Simulation summary

1. Ni2SnTe (P-6m2): r²SCAN absorptive part of the interband relative permittivity at 3 eV 16, absorptive part of the interband relative permittivity at 5 eV 10
2. Ba2CuGa7 (P-4m2): r²SCAN absorptive part of the interband relative permittivity at 0.5 eV 68, absorptive part of the interband relative permittivity at 0.75 eV 42, absorptive part of the interband relative permittivity at 1 eV 25, absorptive part of the interband relative permittivity at 1.25 eV 20, absorptive part of the interband relative permittivity at 1.5 eV 21, absorptive part of the interband relative permittivity at 2 eV 27